Task: estimate the r²SCAN+rVV10 with HSE06 band edges result for Pm-3m SrMg(100) on P63mc BeO(10-10) (remark: this method failed a lab check: a barrier's change between two metals on one substrate).
Answer: electron barrier 3.77 eV and hole barrier 5.82 eV

Q: What does HSE06 give for AuCaS$_{3}$Y in Cmcm, #63?
A: The calculated least direct gap is 2.44 eV, the calculated band gap with spin-orbit coupling is 2.40 eV and the calculated least direct gap with spin-orbit coupling is 2.40 eV.

Q: What does r²SCAN+U give for Al$_{3}$FeO$_{8}$Sr$_{2}$ in P2$_{1}$, #4 (at 600 K)?
A: The cubic forces at classical thermal displacements percent of harmonic is 22, the four phonon percent of heat carrying phonons scattering is 18 and the tunnelling percent of conductivity is 47.

Q: What does r²SCAN+rVV10 give for Fr3H2Cl in P-3m1?
A: The quadrupole coupling size (Cl) is 0.940 MHz and the highest NQR line (Cl) is 0.470 MHz.

Q: What does r²SCAN give for VFe2Ni in R-3m?
A: The calculated band gap is 0.00 eV.

Task: estimate the r²SCAN result for As$_{3}$SSn$_{4}$ in Amm2, #38.
Answer: volume 24.1 Å³ per atom

Q: What does r²SCAN give for ScMgPd2Al4 in Amm2?
A: The interband ε2 (0.5 eV) is 77, the interband ε2 (0.75 eV) is 60, the interband ε2 (1 eV) is 33, the interband ε2 (1.25 eV) is 24, the interband ε2 (1.5 eV) is 20 and the interband ε2 (2 eV) is 19.

Q: What does r²SCAN+rVV10 give for Bi$_{3}$Se$_{4}$ (0001)/Hf (0001)?
A: The work of separation is 3.11 J/m², the shortest distance across is 2.60 Å and the contact potential is 0.0957 eV.

Task: estimate the HSE06 with spin-orbit coupling where it matters, at 300 K result for defect chalcopyrite Ga$_{2}$Se$_{4}$Zn.
Answer: density-of-states mass of the electrons in HSE06 0.17 mₑ

Q: What does r²SCAN give for K$_{3}$O$_{4}$Pd$_{2}$ in Cmcm, #63?
A: The site moments (O) is 0.12 μB.

Task: estimate the r²SCAN+rVV10 result for La6AlSe5 in C2/m (remark: metallic, and in good metals electrons carry most of the heat).
Answer: bulk over shear modulus 1.89, longitudinal sound speed 4.38 km/s, transverse sound speed 2.44 km/s, mean sound speed 2.72 km/s, Debye temperature 263 K and minimum lattice thermal conductivity 0.55 W/(m K)

Q: What does r²SCAN+rVV10 give for SbSeY$_{2}$ in Pmmn, #59?
A: The formation energy is -1.73 eV per atom.

Q: What does r²SCAN give for BaS$_{3}$ in Aea2, #41 (+1.2% uniaxial strain along [010])?
A: The static dielectric constant is 9.1.

Task: estimate the anisotropic Eliashberg theory in PBEsol result for Mn$_{2}$Ti Laves phase.
Answer: superconducting temperature by anisotropic Eliashberg theory 12.2 K

Task: estimate the r²SCAN+rVV10 result for Zr2SbSe2 in R-3m.
Answer: resistivity times mean free path along worst axis 192 ×10⁻¹⁶ Ω m²

Q: What does r²SCAN+rVV10 give for a neutral Co-site vacancy in C$_{10}$H$_{14}$Cl$_{4}$CoN$_{4}$ in C2/c, #15 (Co-rich)?
A: The unrelaxed formation energy is 4.31 eV and the change of net moment is -3 μB.